When P6$_3$/mmc Ti(0001)/Pbcn CaB$_2$O$_4$(101) is calculated with r2SCAN+rVV10 (remark: this method failed a lab check: work of separation), the separation work is 1.48 J/m2.
When monoclinic O$_6$PtSr$_2$Zn (#14) is calculated with r2SCAN meta-GGA, the n(Zn 3d) per atom summed over filled states is 9.9, the centroid of the occupied Zn 3d PDOS (E$_F$ = 0) is -4.90 eV, the n(Pt 5d) per atom summed over filled states is 7.1, the centroid of the occupied Pt 5d PDOS (E$_F$ = 0) is -5.17 eV, the n(O 2p) per atom summed over filled states is 5.1 and the centroid of the occupied O 2p PDOS (E$_F$ = 0) is -2.58 eV.
We ran r2SCAN with HSE06 band edges on ZrVSi in contact with InAlAs$_2$(001) (remark: this method failed its lab check) and found that its Schottky barrier Φ$_n$ is 0.58 eV and its Schottky barrier Φ$_p$ is 0.78 eV.
When orthorhombic Ba$_2$CuPdSn$_4$ (#38) is calculated with r2SCAN meta-GGA, the 44 component of the elastic stiffness tensor in Voigt notation is 32.5 GPa, the 55 component of the elastic stiffness tensor in Voigt notation is 40.6 GPa and the 66 component of the elastic stiffness tensor in Voigt notation is 30.3 GPa.
We ran r2SCAN+rVV10, against HSE06's band edges on As$_{\mathrm{Se}}$ in hexagonal beryllium selenide (BeSe) (#186) and found that its min(E$_T$ − E$_V$, E$_C$ − E$_T$) for the deepest defect level is 1.03 eV, its defect acceptor level above the valence band edge is 1.03 eV, its classical energy barrier to non-radiative capture at the defect is 3.31 eV and its acceptor-related photoluminescence band maximum ħω_max is 2.41 eV.
We ran r2SCAN meta-GGA on chromium aluminum carbide MAX phase and found that its degree of cancellation of the positive thermal expansivity contribution by negative-γ phonon modes at room temperature (r2SCAN meta-GGA) is 0.00 % and its r2SCAN full-QHA average linear CTE at room temperature is 9.7 ppm/°C. When it is measured, the linear thermal expansion coefficient is 12.8 10⁻⁶/K (211 MAX phase, polycrystal, dilatometry).
When monoclinic AgCsF$_6$Ir (#5) is calculated with r2SCAN meta-GGA, the n(F 2p) per atom summed over filled states is 5.6 and the centroid of the occupied F 2p PDOS (E$_{VBM}$ = 0) is -4.63 eV.
We ran r2SCAN meta-GGA on monoclinic K$_5$O$_6$Tc (#12) and found that its calculated E$_{gap}$ is 1.95 eV.
We ran r2SCAN meta-GGA on orthorhombic ruthenium monosilicide (RuSi) (#71) and found that its phonon energy at 50% accumulation of the 77 K electrical resistivity is 20 meV.
When monoclinic CaCl$_4$CuK (#11) is calculated with r2SCAN+rVV10 shifted to the HSE06 gap, the energy at which direct absorption first reaches 1 per micrometre is 4.87 eV, the calculated excess of the optical onset over the energy gap is 0.39 eV, the energy at which direct absorption first reaches 10 per micrometre is 5.82 eV, the 589 nm absorption coefficient due to k-conserving transitions is 0.00 per μm and the ideal solar cell efficiency η (thickness L = 0.5 μm, direct absorption) is 0.0 %.
When C54 titanium digermanide (311) (#70) (slab: large) is calculated with r2SCAN meta-GGA, the meta-GGA (r2SCAN) adsorption energy for *H is -0.03 eV.
We ran r2SCAN meta-GGA on orthorhombic SZr$_2$ (#58) and found that its phonon free energy F$_{ph}$(50 K) is 37 meV per atom, its phonon free energy F$_{ph}$(100 K) is 35 meV per atom, its phonon free energy F$_{ph}$(200 K) is 21 meV per atom, its phonon free energy F$_{ph}$(298 K) is -4 meV per atom, its phonon free energy F$_{ph}$(600 K) is -122 meV per atom and its phonon free energy F$_{ph}$(1000 K) is -337 meV per atom.